First-principles data

DFT (r2SCAN) run on Ag₄Ru₄O₁₃ [P2/c] finished: conventional cell volume = 514.9 Å³, number of formula units Z = 2
DFT (r2SCAN) run on Ag₄TeO₅ [I-4m2] finished: conventional cell volume (Z = 2) = 311.0 Å³
MACE-MPA-0 (machine-learned potential) run on L12 Fe3Pt [Pm-3m] finished: conventional cell volume (4 atoms) = 52.34 Å³
DFT (PBEsol) run on L10 ZnPt [P4/mmm] finished: conventional cell volume = 27.91 Å³, number of atoms in the cell = 2, volume per atom = 13.95 Å³